According to r2SCAN meta-GGA, Ba1 O5 Ti2 (space group C2) has a strongest Raman line of 566 cm-1, a strongest Raman line percent of area of 8, a strongest Raman line efficiency of 340 ×10⁻⁹ per cm per sr, a total Raman efficiency of 4100 ×10⁻⁹ per cm per sr and a mean electronic permittivity of 4.89.
According to HSE06 + spin-orbit coupling, free carriers (electrons) in Na2 O2 (space group P6̄2m) has a highest power factor over relaxation time (300 K) of 4.1 ×10¹⁰ W/(m K² s), a highest power factor over relaxation time (600 K) of 12 ×10¹⁰ W/(m K² s) and a highest power factor over relaxation time (900 K) of 22 ×10¹⁰ W/(m K² s).
According to r2SCAN meta-GGA, Ag1 S3 Sn1 Y1 (space group C2/m) has an electrons per atom (filled shells, Ag 4d) of 9.8, a band centre from the valence band top (filled shells, Ag 4d) of -3.70 eV, an electrons per atom (filled shells, Y 4d) of 1.8, an electrons per atom (filled shells, Sn 5s) of 1.9, a band centre from the valence band top (filled shells, Sn 5s) of -5.69 eV and an electrons per atom (filled shells, Sn 5p) of 1.5.
According to r²SCAN+rVV10+SOC, Sn6H18F2N2Pd (space group C2/m) (remark: doubtful) has a hole mass (harmonic mean over directions) of 5.691 m_e.